Computed values

Calculations on a vacancy on the selenium sublattice (V_Se) in ordered Mg0.8Cd0.2Se [P3m1, No. 156] (site 1a at 0 0 0.72) with r2SCAN+rVV10 with HSE06 band edges yield a zero-phonon transition energy for hole capture by the q = +1 defect of 1.35 eV, an E_rel (h⁺ capture at q = +1) of 0.51 eV, an average phonon energy for hole capture in charge state +1 of 11 meV, a lower bound on the Huang–Rhys factor S for hole capture in charge state +1 of 46.6, a classical hole capture barrier from the configuration coordinate diagram (initial charge +1) of 0.34 eV and a peak photon energy emitted if hole capture by the +1 charge state is radiative of 0.84 eV.
Calculations on C4H7ClN2Na2O4S [Imma, No. 74] with r2SCAN+rVV10 yield a frequency of the highest phonon mode of 3589 cm-1, a highest LO phonon frequency at Γ of 3589 cm-1, a phonon band center of 924 cm-1, a Debye temperature from the first moment of the phonon density of states of 1772 K, a largest gap in the vibrational density of states (VDOS) of 1501 cm-1 and a ZPE of 171.8 meV atom⁻¹.
With r2SCAN + spin-orbit coupling, we obtain for FeTa4Zn [P4/mcc, No. 124] an orbital contribution to the Fe magnetic moment with spins oriented along the c axis of 0.080 μB and a local orbital moment on Fe for spin quantisation along the a axis of 0.029 μB.
With r2SCAN, we obtain for MgZn3Se4 [I-42m] a one-dimensional r.m.s. amplitude of vibration of magnesium atoms at 298 K of 0.114 Å, a one-dimensional r.m.s. amplitude of vibration of zinc atoms at 298 K of 0.114 Å and a one-dimensional r.m.s. amplitude of vibration of selenium atoms at 298 K of 0.099 Å.
With r2SCAN, we obtain for As4MgSi2Zn [I-4, No. 82] (at 600 K) an a-axis lattice thermal conductivity of a single 100 nm grain of 3.9 W/(m·K), an intragrain lattice thermal conductivity along b for a grain size of 100 nm of 3.9 W/(m·K) and a c-axis lattice thermal conductivity of a single 100 nm grain of 3.5 W/(m·K).
With r2SCAN, we obtain for Pd3AuP8 [R-3] a reflectivity at 450 nm of 55 %, a reflectivity at 550 nm of 54 %, a reflectivity at 633 nm of 51 % and a reflectivity at 650 nm of 51 %.
Calculations on Ba3O14P2TeZn3 [P321, No. 150] with r2SCAN (remark: signs depend on the cell's orientation) yield a r11^ion of 0.52 pm/V and a r41^ion of -0.45 pm/V.
With r2SCAN+rVV10 with HSE06 band edges, we obtain for cubic Si(111)/hexagonal InGaO3(0001) a VBO (film relative to the substrate) of 2.95 eV and a CBO (film relative to the substrate) of 0.77 eV.
Calculations on ZnTa2O5 [P-1] with r2SCAN yield a volumetric mass density of 8.60 g cm⁻³, a formation energy with respect to competing phases of 233 meV atom⁻¹ and a cohesive energy Ec of 6.42 eV per atom.
Calculations on S on Cl's site in AuCl [I41/amd] with r2SCAN+rVV10 with HSE06 band edges yield a zero-phonon line (ZPL) for electron capture at q = 0 of 1.08 eV, a relaxation energy for electron capture in charge state 0 of 0.12 eV, an avg. phonon energy (e⁻ capture at q = 0) of 17 meV, a HR factor S, lower limit (e⁻ capture, charge state 0) of 6.8, a classical ΔEb for nonradiative electron capture at charge 0 of 1.99 eV and a peak photon energy emitted if electron capture by the 0 charge state is radiative of 0.96 eV.
Calculations on Mg8Y3 [R-3m, No. 166] with r2SCAN yield a N(EF) of 0.50 per eV per atom.
Calculations on B2CaCo2 [Fddd, No. 70] with r2SCAN yield an optical dielectric constant (real part, 633 nm) of -0.87 and an optical dielectric constant (imaginary part, 633 nm) of 20.
With r2SCAN, we obtain for monosodium phosphoramidate (NaPO3NH3) [P63, No. 173] a maximum longitudinal piezoelectric modulus e of 0.49 C/m², a maximum longitudinal piezoelectric coefficient d33* of 8.8 pC/N, a maximum shear piezoelectric charge constant of 10.3 pC/N, a magnitude of the piezoelectric charge constant under hydrostatic pressure of 9.4 pC/N, a maximum g33 over all directions of 204 mV m/N and a max. thickness-mode k² of 9.2 %.
With r2SCAN, we obtain for Al9Co2Sr [I41/amd, No. 141] a magnitude of e²qQ/h at the Co site of 12.0 MHz and a highest-frequency Co NQR line of 2.57 MHz.
Calculations on holmium on the cadmium site (Ho_Cd) in ordered Cd0.8Zn0.2S [R3m, No. 160] (site 3a at 0 0 0, in the growth that favours it most) with r2SCAN with HSE06 band edges yield a defect formation energy of the +1 charge state for EF at the valence band edge of -0.85 eV and a defect formation energy of the 0 charge state for EF at the valence band edge of 1.32 eV.
Calculations on holes in AgK2NbS4 [Fddd, No. 70] with r2SCAN + spin-orbit coupling yield a S at carrier concentration 1e+18 cm⁻³ and T = 600 K of 710 μV/K, a S at carrier concentration 1e+19 cm⁻³ and T = 600 K of 512 μV/K, a S at carrier concentration 1e+20 cm⁻³ and T = 600 K of 316 μV/K and a S at carrier concentration 1e+21 cm⁻³ and T = 600 K of 141 μV/K.